{"compound": "HgLaPd₂Zn", "space_group": "F222", "method": "DFT-PBEsol", "polycrystalline transverse sound velocity [km/s]": 1.299, "θ_D^el [K]": 161.2}
{"compound": "Bi₃Mn₆SSe₂", "space_group": "C2/m", "method": "SevenNet-l3i5 (machine-learned potential)", "remark": "not the ground state", "polycrystalline transverse sound velocity [km/s]": 1.632, "θ_D^el [K]": 198.8}